GeSiTe glass (atomic ratio Ge:Si:Te = 20:31:49) was studied in r2SCAN+rVV10 (remark: a learned potential made the glass; this method failed its lab check; its conductivities tend to be low), where its Allen-Feldman thermal conductivity at 300 K equals 0.141 W/m-K and its α(300 K) equals 0.115 mm²/s. Si–Al–Mg–O glass (17.6 at.% Si, 11.9 at.% Al, 8.8 at.% Mg and 61.8 at.% O) was studied in r2SCAN+rVV10 (remark: a learned potential made the glass; this method failed its lab check; its conductivities tend to be low), where its Allen-Feldman thermal conductivity at 300 K equals 1.06 W/m-K and its α(300 K) equals 0.505 mm²/s. SiN<sub>0.852</sub> glass (2.952 g/cc) was studied in r2SCAN+rVV10 (remark: a learned potential made the glass; this method failed its lab check; its conductivities tend to be low), where its Allen-Feldman thermal conductivity at 300 K equals 1.19 W/m-K and its α(300 K) equals 0.582 mm²/s. amorphous Si78Mg22 oxide was studied in r2SCAN+rVV10 (remark: a learned potential made the glass; this method failed its lab check; its conductivities tend to be low), where its Allen-Feldman thermal conductivity at 300 K equals 0.876 W/m-K and its α(300 K) equals 0.496 mm²/s. Within r2SCAN+rVV10, In–Sn–Ge–Zr–O glass (15.1 at.% In, 9.7 at.% Sn, 6.5 at.% Ge, 4.7 at.% Zr and 64.2 at.% O) (remark: a learned potential made the glass; this method failed its lab check; its conductivities tend to be low) is found to have an Allen-Feldman thermal conductivity at 300 K of 0.779 W/m-K and an α(300 K) of 0.321 mm²/s. Al–Si–La–O–N glass (18.8 at.% Al, 13 at.% Si, 6.5 at.% La, 56.7 at.% O and 4.9 at.% N) was studied in r2SCAN+rVV10 (remark: a learned potential made the glass; this method failed its lab check; its conductivities tend to be low), where its Allen-Feldman thermal conductivity at 300 K equals 0.924 W/m-K and its α(300 K) equals 0.435 mm²/s. Within r2SCAN+rVV10, amorphous C35Si31H18N16 at 2.638 g/cm³ (remark: a learned potential made the glass; this method failed its lab check; its conductivities tend to be low) is found to have an Allen-Feldman thermal conductivity at 300 K of 1.14 W/m-K and an α(300 K) of 0.556 mm²/s. Within r2SCAN+rVV10, AsSbSe glass (atomic ratio As:Sb:Se = 17:50:33) (remark: a learned potential made the glass; this method failed its lab check; its conductivities tend to be low) is found to have an Allen-Feldman thermal conductivity at 300 K of 0.180 W/m-K and an α(300 K) of 0.132 mm²/s. Within r2SCAN+rVV10, amorphous Si29In14Te38Se19 (remark: a learned potential made the glass; this method failed its lab check; its conductivities tend to be low) is found to have an Allen-Feldman thermal conductivity at 300 K of 0.131 W/m-K and an α(300 K) of 0.112 mm²/s. Zn–In–Ga–O glass (29.9 at.% Zn, 11.5 at.% In, 4.6 at.% Ga and 54 at.% O) was studied in r2SCAN+rVV10 (remark: a learned potential made the glass; this method failed its lab check; its conductivities tend to be low), where its Allen-Feldman thermal conductivity at 300 K equals 0.773 W/m-K and its α(300 K) equals 0.291 mm²/s. B:H glass (68 at.% B and 32 at.% H, 1.469 g/cc) was studied in r2SCAN+rVV10 (remark: a learned potential made the glass; this method failed its lab check; its conductivities tend to be low), where its Allen-Feldman thermal conductivity at 300 K equals 0.488 W/m-K and its α(300 K) equals 0.247 mm²/s. Al–Ca–O glass (24.9 at.% Al, 18.8 at.% Ca and 56.2 at.% O) was studied in r2SCAN+rVV10 (remark: a learned potential made the glass; this method failed its lab check; its conductivities tend to be low), where its Allen-Feldman thermal conductivity at 300 K equals 1.08 W/m-K and its α(300 K) equals 0.484 mm²/s. Within r2SCAN+rVV10, SiTeSe glass (atomic ratio Si:Te:Se = 25:15:60) (remark: a learned potential made the glass; this method failed its lab check; its conductivities tend to be low) is found to have an Allen-Feldman thermal conductivity at 300 K of 0.135 W/m-K and an α(300 K) of 0.115 mm²/s. Within r2SCAN+rVV10, amorphous Ge74Bi20Al6 oxide (remark: a learned potential made the glass; this method failed its lab check; its conductivities tend to be low) is found to have an Allen-Feldman thermal conductivity at 300 K of 0.493 W/m-K and an α(300 K) of 0.254 mm²/s. amorphous Al53Hf36Si11 oxide was studied in r2SCAN+rVV10 (remark: a learned potential made the glass; this method failed its lab check; its conductivities tend to be low), where its Allen-Feldman thermal conductivity at 300 K equals 0.876 W/m-K and its α(300 K) equals 0.366 mm²/s.